Within r²SCAN, CsRb5BaSi8O20 (space group P1) is found to have a conventional cell volume of 583.1 Å³ and a number of atoms in the cell of 35.
MgHfF6 (space group P4/mmm) was studied in PBE0, where its unit-cell volume equals 129.4 Å³, its number of atoms in the cell equals 8 and its volume per atom equals 16.18 Å³.
trigonal RhPbTeO6 (space group P-31c) was studied in r²SCAN, where its volume of the conventional unit cell equals 254.0 Å³ and its number of atoms in the cell equals 18.
tetragonal manganese distannide (MnSn2) (space group I4/mmm) was studied in PBEsol (remark: not the ground state), where its unit cell volume (Z = 2) equals 124.9 Å³.
Hf2RuRh (space group P4/mmm) was studied in PBEsol, where its cell volume V equals 66.76 Å³ and its number of atoms in the cell equals 4.
Within r²SCAN, V12Sn2SiGe (space group Fm-3) is found to have a volume of the conventional unit cell of 902.6 Å³ and a number of formula units Z of 4.
Within PET-OMAD-S (machine-learned potential), orthorhombic Ga3GeSe2 (space group Immm) is found to have a conventional cell volume of 235.4 Å³ and a number of formula units Z of 2.
orthorhombic AlZn2SbN4 (space group Pmn21) was studied in r²SCAN, where its unit cell volume equals 194.7 Å³, its number of formula units Z equals 2 and its volume per atom equals 12.17 Å³.
Within r2SCAN+U, monoclinic Fe2Ni3Mg6O12 (space group C2) is found to have a cell volume of 441.6 Å³ and a number of formula units Z of 2.
Within r²SCAN, monoclinic AlNaSe2 (space group C2/c) is found to have a unit cell volume of 402.4 Å³ and a number of formula units Z of 4.
Pd2Pb2Ge (space group I4/mmm) was studied in r2SCAN+rVV10, where its cell volume V equals 204.6 Å³ and its number of atoms in the cell equals 10.
rhombohedral Fe11O16 (space group R-3m) was studied in r2SCAN+U, where its volume of the unit cell (hexagonal axes, 81 atoms) equals 903.1 Å³.